Calculated properties

Task: estimate the r2SCAN result for Sc8Ag2In [C2/m].
Answer: electrons per atom (filled shells, Sc 3d) 1.9, band centre from the Fermi level (filled shells, Sc 3d) -1.03 eV, electrons per atom (filled shells, Ag 4d) 9.7, band centre from the Fermi level (filled shells, Ag 4d) -5.46 eV, electrons per atom (filled shells, In 5s) 1.3 and band centre from the Fermi level (filled shells, In 5s) -5.76 eV

Task: estimate the r2SCAN result for LaAgIn2 [Cmcm].
Answer: electrons per atom (filled shells, In 5s) 1.1, band centre from the Fermi level (filled shells, In 5s) -5.71 eV, electrons per atom (filled shells, In 5p) 2.3 and band centre from the Fermi level (filled shells, In 5p) -2.32 eV

Task: estimate the r2SCAN+rVV10 result for C5H7Cl2N5 [Pnma].
Answer: electrons per atom (filled shells, C 2p) 2.1, band centre from the valence band top (filled shells, C 2p) -6.15 eV, electrons per atom (filled shells, H 1s) 0.5, band centre from the valence band top (filled shells, H 1s) -7.39 eV, electrons per atom (filled shells, N 2p) 3.3 and band centre from the valence band top (filled shells, N 2p) -5.75 eV

Task: estimate the r2SCAN+rVV10 result for Ba2ZrSe2S2 [I4/mmm].
Answer: electrons per atom (filled shells, Ba 5p) 6.0, band centre from the valence band top (filled shells, Ba 5p) -12.35 eV, electrons per atom (filled shells, Zr 4d) 2.7, electrons per atom (filled shells, Se 4p) 5.2, band centre from the valence band top (filled shells, Se 4p) -1.18 eV and electrons per atom (filled shells, S 3p) 4.9

Q: What does r2SCAN give for Sc2InP [R-3m]?
A: The electrons per atom (filled shells, P 3p) is 4.0 and the band centre from the Fermi level (filled shells, P 3p) is -3.21 eV.

Q: What does r2SCAN+rVV10 give for Cs6H2Br3Cl [C2/m]?
A: The electrons per atom (filled shells, Cs 5p) is 6.0, the band centre from the valence band top (filled shells, Cs 5p) is -7.98 eV, the electrons per atom (filled shells, H 1s) is 1.6, the band centre from the valence band top (filled shells, H 1s) is -0.08 eV, the electrons per atom (filled shells, Br 4p) is 5.8 and the band centre from the valence band top (filled shells, Br 4p) is -1.97 eV.

Q: What does r2SCAN give for Ca4AuGe3 [Pmm2]?
A: The electrons per atom (filled shells, Au 5d) is 9.8, the band centre from the Fermi level (filled shells, Au 5d) is -4.64 eV, the electrons per atom (filled shells, Ge 4s) is 1.6, the band centre from the Fermi level (filled shells, Ge 4s) is -8.23 eV, the electrons per atom (filled shells, Ge 4p) is 3.7 and the band centre from the Fermi level (filled shells, Ge 4p) is -2.17 eV.

Task: estimate the r2SCAN+U result for Ba2CaYCo8O14 [P1].
Answer: electrons per atom (filled shells, Ba 5p) 5.9, band centre from the valence band top (filled shells, Ba 5p) -12.05 eV, electrons per atom (filled shells, Y 4d) 1.2, band centre from the valence band top (filled shells, Y 4d) -3.55 eV, electrons per atom (filled shells, Co 3d) 7.1 and band centre from the valence band top (filled shells, Co 3d) -3.48 eV

Task: estimate the r2SCAN result for Sc3Ni4Ge4 [Immm].
Answer: electrons per atom (filled shells, Sc 3d) 1.9, band centre from the Fermi level (filled shells, Sc 3d) -2.24 eV, electrons per atom (filled shells, Ni 3d) 8.9, band centre from the Fermi level (filled shells, Ni 3d) -2.11 eV, electrons per atom (filled shells, Ge 4s) 1.4 and band centre from the Fermi level (filled shells, Ge 4s) -9.28 eV

Task: estimate the r2SCAN result for NiZnGe [I4/mmm].
Answer: electrons per atom (filled shells, Ge 4p) 3.0 and band centre from the Fermi level (filled shells, Ge 4p) -4.05 eV

Task: estimate the r2SCAN result for Ca4PbS5 [C2/m].
Answer: electrons per atom (filled shells, Pb 6s) 2.0, band centre from the valence band top (filled shells, Pb 6s) -6.35 eV, electrons per atom (filled shells, Pb 6p) 1.6, electrons per atom (filled shells, S 3p) 5.3 and band centre from the valence band top (filled shells, S 3p) -1.80 eV

Task: estimate the r2SCAN result for BaMgIn2Ge [Imm2].
Answer: electrons per atom (filled shells, Ge 4s) 1.5, band centre from the Fermi level (filled shells, Ge 4s) -8.64 eV, electrons per atom (filled shells, Ge 4p) 3.5 and band centre from the Fermi level (filled shells, Ge 4p) -2.68 eV